Computed values

(010) orthorhombic AgNaF4 surface in Cmc2_1, orthorhombic | r2SCAN+rVV10 (remark: the crystal distorts in a learned potential) | surface ionization potential (semilocal DFT) 9.06 eV | depth of the conduction band minimum below the vacuum level in semilocal DFT 6.83 eV
(11-1) monoclinic TmLuO4 surface in P2_1/m, monoclinic | r²SCAN (remark: 4f levels left out) | surface ionization potential (semilocal DFT) 5.92 eV | depth of the conduction band minimum below the vacuum level in semilocal DFT 1.55 eV
Cs2Pb2O3 in I41/a, (001) surface | r²SCAN | surface ionization potential (semilocal DFT) 3.43 eV | depth of the conduction band minimum below the vacuum level in semilocal DFT 0.55 eV